Calculated properties

Cs$_{3}$B$_{6}$H$_{12}$Se$_{4}$Br (P6$_{3}$mc, hexagonal), interstitial hydrogen ($\mathrm{H_{i}}$) by r²SCAN with HSE06 band edges → charge-state transition level (+/−) referenced to the VBM 2.40 eV, charge-state transition level (+/−) under the CBM 3.22 eV
Ba$_{3}$Nb$_{2}$O$_{2}$(PO$_{4}$)$_{4}$ (P$\bar{1}$, triclinic), carbon substitutional on oxygen ($\mathrm{C_{O}}$), Wyckoff site 2i, x = 0.05, y = 0.19, z = 0.22 by HSE06 (remark: further charges may be stable) → charge-state transition level (+/0) referenced to the VBM 3.24 eV, donor ionization energy (+/0) 1.66 eV, acceptor ionization energy (0/−) 3.53 eV, charge-state transition level (0/−) under the CBM 1.36 eV, charge-state transition level (−/2−) referenced to the VBM 3.75 eV, charge-state transition level (−/2−) under the CBM 1.15 eV
tetragonal Al2BiS4 (No. 126), O_S by HSE06 → charge-state transition level (4+/0) referenced to the VBM 0.59 eV, charge-state transition level (4+/0) under the CBM 2.79 eV
amorphous SiO2, Os on Si's site, mean over sites by HSE06 (remark: this method failed its lab check; a learned potential made the glass; HSE06 spreads holes too much in silica) → charge-state transition level (−/2−) referenced to the VBM 7.07 eV, charge-state transition level (−/2−) under the CBM 0.42 eV
beta-beryllia, nitrogen substitutional on oxygen ($\mathrm{N_{O}}$) by HSE06 → charge-state transition level (+/0) referenced to the VBM 1.23 eV, donor ionization energy (+/0) 7.90 eV, acceptor ionization energy (0/−) 2.94 eV, charge-state transition level (0/−) under the CBM 6.20 eV
Zn$_{4}$SeS$_{3}$ (P$\bar{4}$3m, cubic), interstitial sulfur ($\mathrm{S_{i}}$) by r²SCAN with HSE06 band edges → charge-state transition level (+/0) referenced to the VBM 0.50 eV, donor ionization energy (+/0) 2.53 eV, charge-state transition level (0/2−) referenced to the VBM 2.78 eV, charge-state transition level (0/2−) under the CBM 0.25 eV
4H-silicon carbide, oxygen substitutional on carbon ($\mathrm{O_{C}}$) by HSE06 → charge-state transition level (2+/+) referenced to the VBM 2.12 eV, charge-state transition level (2+/+) under the CBM 1.02 eV, charge-state transition level (+/0) referenced to the VBM 2.33 eV, donor ionization energy (+/0) 0.81 eV
hexagonal lanthanum(III) oxide (P$\bar{3}$m1, trigonal), complex of hydrogen in an interstitial position and a germanium substitutional on lanthanum ($\mathrm{H_{i}}$–$\mathrm{Ge_{La}}$) by HSE06 (remark: the host may rearrange around Ge_La–H_i(0); the host may rearrange around Ge_La–H_i(-2)) → charge-state transition level (0/2−) referenced to the VBM 3.76 eV, charge-state transition level (0/2−) under the CBM 1.55 eV
magnesium cyanamide (P6$_{3}$/mmc, hexagonal), copper in an interstitial position ($\mathrm{Cu_{i}}$) by HSE06 → charge-state transition level (+/−) referenced to the VBM 3.71 eV, charge-state transition level (+/−) under the CBM 1.26 eV
Mg3N2 (Ia-3), V on Mg's site by r²SCAN with HSE06 band edges (remark: further charges may be stable) → charge-state transition level (3+/2+) referenced to the VBM 1.42 eV, charge-state transition level (3+/2+) under the CBM 1.34 eV, charge-state transition level (2+/+) referenced to the VBM 1.93 eV, charge-state transition level (2+/+) under the CBM 0.82 eV
tungsten dioxydichloride (Pmc2$_{1}$, orthorhombic), selenium substitutional on chlorine ($\mathrm{Se_{Cl}}$) by DD-RSH-CAM (remark: further charges may be stable) → acceptor ionization energy (0/−) 3.48 eV, charge-state transition level (0/−) under the CBM 1.16 eV
orthorhombic copper cadmium germanium sulfide, nitrogen substitutional on sulfur ($\mathrm{N_{S}}$), Wyckoff site 2a, x = 0, y = 0.7, z = 0.35 by r²SCAN with HSE06 band edges (remark: further charges may be stable) → acceptor ionization energy (0/−) 0.49 eV, charge-state transition level (0/−) under the CBM 1.18 eV
a-O$_{60}$Sn$_{20}$Zn$_{20}$, holes trapped by the film itself, averaged over sites by HSE06 (remark: this method failed its lab check; a learned potential made the glass) → charge-state transition level (2+/+) referenced to the VBM 1.11 eV, charge-state transition level (2+/+) under the CBM 1.39 eV, charge-state transition level (+/0) referenced to the VBM 0.72 eV, donor ionization energy (+/0) 1.78 eV, charge-state transition level (2+/0) referenced to the VBM 0.92 eV, charge-state transition level (2+/0) under the CBM 1.59 eV
NZP-type rubidium zirconium phosphate, tantalum substitutional on zirconium ($\mathrm{Ta_{Zr}}$) by r²SCAN with HSE06 band edges → charge-state transition level (+/0) referenced to the VBM 4.76 eV, donor ionization energy (+/0) 1.56 eV, acceptor ionization energy (0/−) 5.78 eV, charge-state transition level (0/−) under the CBM 0.55 eV
Cu3NbSe2S2 (Cmm2), Nb vacancy by DD-RSH-CAM (remark: further charges may be stable) → acceptor ionization energy (0/−) 1.86 eV, charge-state transition level (0/−) under the CBM 0.91 eV, charge-state transition level (−/2−) referenced to the VBM 2.44 eV, charge-state transition level (−/2−) under the CBM 0.33 eV
Sr2CuO2Br (R-3m), interstitial H by r²SCAN with HSE06 band edges → charge-state transition level (+/0) referenced to the VBM 2.00 eV, donor ionization energy (+/0) 2.18 eV, acceptor ionization energy (0/−) 2.75 eV, charge-state transition level (0/−) under the CBM 1.43 eV
Sr$_{2}$CaWO$_{6}$ (P2$_{1}$/c, monoclinic), niobium substitutional on tungsten ($\mathrm{Nb_{W}}$) by HSE06 → charge-state transition level (+/−) referenced to the VBM 1.24 eV, charge-state transition level (+/−) under the CBM 3.39 eV
ScAlO3 perovskite (Pnma), interstitial Al by HSE06 (remark: further charges may be stable) → charge-state transition level (3+/2+) referenced to the VBM 4.77 eV, charge-state transition level (3+/2+) under the CBM 1.81 eV, charge-state transition level (2+/+) referenced to the VBM 5.72 eV, charge-state transition level (2+/+) under the CBM 0.85 eV
Ag$_{2}$GaBO$_{4}$ (I$\bar{4}$, tetragonal), nitrogen substitutional on oxygen ($\mathrm{N_{O}}$) by DD-RSH-CAM → acceptor ionization energy (0/−) 2.52 eV, charge-state transition level (0/−) under the CBM 0.69 eV
wurtzite beryllium selenide, interstitial beryllium ($\mathrm{Be_{i}}$) by DD-RSH-CAM (remark: further charges may be stable) → charge-state transition level (2−/3−) referenced to the VBM 4.57 eV, charge-state transition level (2−/3−) under the CBM 0.00 eV
Zn$_{2}$Si$_{2}$AsP$_{3}$ (C2, monoclinic), carbon substitutional on arsenic ($\mathrm{C_{As}}$) by HSE06 → acceptor ionization energy (0/−) 0.04 eV, charge-state transition level (0/−) under the CBM 1.86 eV
barium hexafluoroarsenate (P1, triclinic), molybdenum substitutional on arsenic ($\mathrm{Mo_{As}}$), Wyckoff site 1a, x = 0.49, y = 0.54, z = 0.26 by r²SCAN+rVV10 with HSE06 band edges → charge-state transition level (+/0) referenced to the VBM 4.01 eV, donor ionization energy (+/0) 4.05 eV, acceptor ionization energy (0/−) 6.51 eV, charge-state transition level (0/−) under the CBM 1.54 eV
Ag2In2SeS3 (C2), In vacancy by HSE06 → charge-state transition level (+/−) referenced to the VBM 0.52 eV, charge-state transition level (+/−) under the CBM 0.83 eV, charge-state transition level (−/3−) referenced to the VBM 1.33 eV, charge-state transition level (−/3−) under the CBM 0.01 eV
Sr2Zn2As3 (C2/m), O on As's site, site 4i at 0.35 0 0.71 by r²SCAN with HSE06 band edges (remark: further charges may be stable) → charge-state transition level (+/−) referenced to the VBM 0.60 eV, charge-state transition level (+/−) under the CBM 0.06 eV
K4ZnAs2 (R-3m), interstitial K by r²SCAN+rVV10 with HSE06 band edges → charge-state transition level (+/0) referenced to the VBM 1.37 eV, donor ionization energy (+/0) 0.06 eV
tetragonal LaVO4 (I41/amd), Zr on La's site by HSE06 (remark: further charges may be stable) → charge-state transition level (+/0) referenced to the VBM 3.69 eV, donor ionization energy (+/0) 0.90 eV
Li8Ta2O9 (P-1), O vacancy, site 2i at 0.42 0.36 0.06 by HSE06 → charge-state transition level (2+/+) referenced to the VBM 3.81 eV, charge-state transition level (2+/+) under the CBM 1.76 eV, charge-state transition level (+/0) referenced to the VBM 4.42 eV, donor ionization energy (+/0) 1.15 eV, acceptor ionization energy (0/−) 5.39 eV, charge-state transition level (0/−) under the CBM 0.17 eV
ErBi$_{2}$O$_{4}$Cl (P4/mmm, tetragonal), nitrogen substitutional on oxygen ($\mathrm{N_{O}}$) by r²SCAN with HSE06 band edges (remark: 4f levels left out) → charge-state transition level (3+/2+) referenced to the VBM 0.82 eV, charge-state transition level (3+/2+) under the CBM 1.63 eV, acceptor ionization energy (0/−) 1.42 eV, charge-state transition level (0/−) under the CBM 1.03 eV
Rb2NaHoF6 (I4/m), interstitial F by r²SCAN with HSE06 band edges (remark: 4f levels left out) → charge-state transition level (+/0) referenced to the VBM 0.74 eV, donor ionization energy (+/0) 8.15 eV, acceptor ionization energy (0/−) 2.59 eV, charge-state transition level (0/−) under the CBM 6.30 eV
Bi$_{2}$GeO$_{5}$ (Cmc2$_{1}$, orthorhombic), fluorine substitutional on oxygen ($\mathrm{F_{O}}$), Wyckoff 8b, (x, y, z) = (0.1, 0.17, 0.41) by r²SCAN with HSE06 band edges → charge-state transition level (+/−) referenced to the VBM 2.85 eV, charge-state transition level (+/−) under the CBM 0.91 eV
Na2Se3 (Pnma), N on Se's site, site 4c at 0.38 0.25 0.2 by r²SCAN with HSE06 band edges (remark: further charges may be stable) → acceptor ionization energy (0/−) 1.02 eV, charge-state transition level (0/−) under the CBM 0.37 eV
AgZnVO$_{4}$ (I$\bar{4}$, tetragonal), zinc-on-silver antisite ($\mathrm{Zn_{Ag}}$) by r²SCAN with HSE06 band edges (remark: further charges may be stable) → charge-state transition level (+/0) referenced to the VBM 2.84 eV, donor ionization energy (+/0) 0.93 eV